Simulation summary

Formula  Space group  System  Functional  Result
Mn$_4$Rh$_6$O$_{19}$  P$\bar{1}$  -  r²SCAN  bulk modulus B 231 GPa
BaRuB  P4/nmm  -  r²SCAN+rVV10  E$_{exfol}$ 40.8 meV Å⁻²; E$_{exf}$ 111 meV/atom; monolayer DOS at E$_F$ 0.70 per eV per atom; Φ$_{monolayer}$ 2.85 eV; monolayer total magnetic moment 0.81 μB per formula unit
USr3Na2S6  C2/m  -  r²SCAN+rVV10  mean atomic volume 25.0 Å^3/atom
TiV$_2$W  Immm  under biaxial strain of -1% in the (100) plane  HSE12s  theoretical E$_{gap}$ 0.00 eV
Sc$_4$Mg$_3$In  I4/mmm  -  r²SCAN  magnitude of C$_Q$(In) 27.2 MHz; highest In NQR frequency 4.53 MHz
La$_3$SbO$_7$  Cmcm  -  r²SCAN  bulk modulus B 146 GPa
Ag$_2$Ga$_3$  Fdd2  -  r²SCAN  mean net atomic charge of Ag from Bader analysis -0.23 e; mean net atomic charge of Ga from Bader analysis 0.15 e
Ba$_2$MgSe$_4$  C222  -  HSE  theoretical E$_{gap}$ 0.00 eV